Calculated properties

Formula	Symmetry	Theory	Result
CaSO4·2H2O gypsum	-	r2SCAN+rVV10	unit cell volume 478.1 Å³; number of atoms in the cell 48
Ag2 Cs2 Te4 Ti1	P4_2/nnm	DFT (PBE)	unit cell volume 673.4 Å³; number of atoms in the cell 18; volume per atom 37.41 Å³
ZnPtCrO3	P3m1	r2SCAN+U	unit cell volume 68.52 Å³; number of formula units Z 1
copper(I) perrhenate (CuReO4)	P2_1/c	r2SCAN+U	unit cell volume (Z = 4) 286.6 Å³
Al3 As2 In2 Sb3	R3m	SevenNet-0 (machine-learned potential)	unit cell volume (hexagonal axes) 895.9 Å³; number of formula units Z 3
B32 LiZn	-	DFT (PBE)	unit cell volume 234.9 Å³; number of formula units Z 8
Se1 Sr1 Te1 Zn1	R3m	DFT (PBE)	unit cell volume (hexagonal axes, Z = 3) 341.1 Å³
Be1 Mg1 S3 Zn1	Cc	r2SCAN+rVV10	unit cell volume (24 atoms) 442.8 Å³
Ga2 La3 Ni6	Im-3m	DFT (r2SCAN)	unit cell volume (44 atoms) 748.9 Å³
rhombohedral Sb	R-3m	DFT (r2SCAN)	unit cell volume (hexagonal axes) 188.9 Å³; number of atoms in the cell 6
C2 K1 Pd1 Rb1	P3m1	sX-LDA	unit cell volume (5 atoms) 118.8 Å³
9R-ZnS	R3m	WC	unit cell volume (hexagonal axes) 353.1 Å³; number of atoms in the cell 18
Cd1 Mg2 Pb1 Se1 Te3	Pm	MACE-MPA-0 (machine-learned potential)	unit cell volume 288.5 Å³; number of atoms in the cell 8
chalcopyrite MgSnAs2	I-42d	HSE06+D3	unit cell volume 423.2 Å³; number of formula units Z 4
Ag1 Br6 In1 Zr1	P-31c	r2SCAN+rVV10	unit cell volume 587.9 Å³; number of formula units Z 2
K1 Li1 O1	P6_3/mmc	hybrid DFT (HSE06)	unit cell volume (Z = 2) 82.20 Å³; volume per atom 13.70 Å³